DFT results

With r2SCAN, we obtain for tetragonal ScTiTa2C3N (P4/nmm) a conventional cell volume (Z = 2) of 175.0 Å³ and a volume per atom of 10.94 Å³.

With MACE-MPA-0 (machine-learned potential), we obtain for monoclinic LaScTa2O8 (P2) a conventional cell volume (12 atoms) of 158.0 Å³ and a volume per atom of 13.17 Å³.